First-principles data

[r2SCAN] Nb2CrSi2 [P4/mbm]: Fermi-level density of states = 0.43 per eV per atom
[r²SCAN+U and HSE06] CoMn2SiO4 [Cm]: electronic part of the relative permittivity (ε_el) = 5.01, ionic part of the relative permittivity = 6.04, optical index n = 2.24, birefringence δ = 0.170, reflectance R (hν < E_g) = 0.146, electronic polarizability α_e = 13.3 Å³ per formula unit
[DD-r²SCANH] C16H48Ge4Al2P2 [P-1]: theoretical electronic band gap = 6.76 eV
[r2SCAN] Nd2Re3Si5 [P4/mnc]: shear modulus = 91.1 GPa, elastic modulus = 231 GPa, lateral contraction ratio ν = 0.27, mass per unit volume = 9.49 g/cm3, inverse volume compressibility = 160 GPa, universal anisotropic index = 0.32
[HSE06] RbCeS2 [R-3m]: max. atomic spin moment m_s = 0.983 μ_B
[r²SCAN+U] CrTiO4 [C2/m]: hole eff. mass (b direction) = 3.6 mₑ, m* of holes at 2° from the normal to (100) = 3.6 mₑ, hole mass 2° off the c-axis = 11 mₑ
[rev-vdW-DF2] TaMo2Se6 [Cm]: theoretical electronic band gap = 0.00 eV
[r²SCAN+rVV10] ZnGaAsS [R3m]: K_0 = 76 GPa
[r²SCAN+rVV10] TaNiTe2 [P2_1/c]: absolute value of the nuclear quadrupole coupling constant of tantalum = 1336 MHz, highest Ta NQR frequency = 285 MHz
[r2SCAN] Ba2Mg4InSi3 [P-4m2]: shortest Mg–Si distance = 2.67 Å, shortest Mg–In distance = 2.85 Å, shortest Ba–Si distance = 3.55 Å
[r²SCAN+rVV10] Li2IrPtCdAl3 [Pmm2]: K_0 = 129 GPa
[LDA] Cu3AsTe4 [I-42m], under uniaxial strain of +2% in the [100] direction: D(E) averaged from about 0.2 eV below to about 0.2 eV above E_F = 0.447 states/eV per atom